| crystal | symmetry | case | theory | remark | result |
|---|---|---|---|---|---|
| InGa3PSb3 | Amm2 | Sn substituting for Sb (next to 3 Ga and 1 In), 1 in 12 | rev-vdW-DF2 | - | calculated occupied-unoccupied gap 0.000 eV |
| Rb4Se4V | No. 137 | - | r²SCAN+rVV10 shifted to the HSE06 gap | - | zero-frequency electronic refractive index 1.97; high-frequency relative permittivity 3.88; RI at 589 nm 2.05; zero-frequency electronic birefringence Δn(0) 0.006; birefringence (λ = 589 nm) 0.012; photon energy at which the direct absorption coefficient reaches 1 μm⁻¹ 1.94 eV |
| Pd5InBi2 | I4/mmm | - | r²SCAN | - | DOS at the Fermi level (SOC included) 0.34 per eV per atom |
| P63/mmc Ti(10-11) on F-43m CdS(110) | - | - | r²SCAN+rVV10 | this method failed a lab check: work of separation | interface separation energy 2.69 J m-2 |
| Ag2InSe4Sn | No. 31 | - | r²SCAN+rVV10 | - | occupied Sn 5s band center relative to the Fermi level -7.26 eV; occupation n_5p per Sn atom 1.9; occupation n_4p per Se atom 4.6; occupied Se 4p band center relative to the Fermi level -3.47 eV |
| Ag2Al5Ti | No. 139 | - | r²SCAN | - | density 5.17 g/cc; E_compound − E_competing phases 32 meV per atom; cohesive energy 3.76 eV/atom; electronic DOS g(EF) 0.21 per eV per atom |
| C2MoPu | No. 62 | - | r²SCAN | - | density 11.59 g/cc; E_compound − E_competing phases -28 meV per atom; cohesive energy 6.31 eV/atom; electronic DOS g(EF) 0.17 per eV per atom |
| B2Li2S5 | No. 63 | temperature: 300 K | r²SCAN | - | lattice thermal conductivity 2.3 W/(m·K); lattice thermal conductivity κ_pure of isotopically pure material 2.3 W/(m·K); lattice thermal conductivity at a crystallite size of 100 nm 1.8 W/(m·K); lattice heat diffusivity 1.4 mm²/s; isochoric heat capacity per unit volume 1.62 MJ/(m³ K) |
| RbUOBr4 | C2/m | - | r²SCAN+rVV10 | - | net spin moment 0.00 μB per atom |
| (010)-oriented Ge2Sc7Te2 surface | No. 44 | Sc termination above Sc and Sc | r²SCAN | - | work function 3.43 eV |
| Hg3MoO6 | No. 2 | - | r²SCAN+rVV10 | - | density 8.71 g/cc; E_compound − E_competing phases 51 meV per atom; cohesive energy 3.63 eV/atom |
| Fe4MgSc | No. 216 | - | r²SCAN | - | average QTAIM charge of Sc 1.45 e; average QTAIM charge of Mg 1.53 e; average QTAIM charge of Fe -0.75 e |